Computed values

Compound  Symmetry  Theory  Result
ThMn$_4$Al$_8$  I4/mmm  r2SCAN  sizes of spin moments (with spin-orbit coupling, Mn) 2.93 μB
Na$_2$PuBr$_2$Cl$_4$  C2/m  r2SCAN+rVV10  sizes of spin moments (with spin-orbit coupling, Pu) 3.69 μB; net spin moment (with spin-orbit coupling) 3.86 μB per formula unit
Rb$_2$TlNi$_3$F$_{12}$  R-3m  r2SCAN+U  sizes of spin moments (with spin-orbit coupling, Ni) 1.53 μB
V$_5$Mn$_4$Ir  P4/mmm  r2SCAN  sizes of spin moments (with spin-orbit coupling, Mn) 2.76 μB; sizes of spin moments (with spin-orbit coupling, Ir) 0.15 μB; net spin moment (with spin-orbit coupling) 0.16 μB per formula unit
Ca$_3$Ni$_2$Pd$_6$Pt  R-3m  r2SCAN  sizes of spin moments (with spin-orbit coupling, Ni) 0.74 μB
Mg$_6$MnPt$_5$  Immm  r2SCAN  sizes of spin moments (with spin-orbit coupling, Mn) 4.03 μB; net spin moment (with spin-orbit coupling) 3.73 μB per formula unit
K$_3$CePa$_3$Se$_8$  R-3m  r2SCAN+rVV10  sizes of spin moments (with spin-orbit coupling, Ce) 1.05 μB; sizes of spin moments (with spin-orbit coupling, Pa) 1.15 μB; net spin moment (with spin-orbit coupling) 5.76 μB per formula unit
TaV$_3$Mn$_4$  Pmmm  r2SCAN  sizes of spin moments (with spin-orbit coupling, Ta) 0.60 μB; sizes of spin moments (with spin-orbit coupling, V) 1.95 μB; net spin moment (with spin-orbit coupling) 1.73 μB per formula unit
Tl$_3$Zn$_2$CrF$_9$  C2/m  r2SCAN+U  sizes of spin moments (with spin-orbit coupling, Cr) 3.14 μB; net spin moment (with spin-orbit coupling) 4.00 μB per formula unit
TlCrSnCl6  P312  r2SCAN+U+rVV10  sizes of spin moments (with spin-orbit coupling, Cr) 2.73 μB
RaCo2N2  I4/mcm  r2SCAN  sizes of spin moments (with spin-orbit coupling, Co) 0.72 μB
PaCoGeH  P-6m2  r2SCAN  sizes of spin moments (with spin-orbit coupling, Co) 0.95 μB